DFT results

- LaTiSe$_3$ [Pnma]: r2SCAN mean Bader charge on lanthanum atoms 1.85 e, mean Bader charge on titanium atoms 1.60 e, mean Bader charge on selenium atoms -1.15 e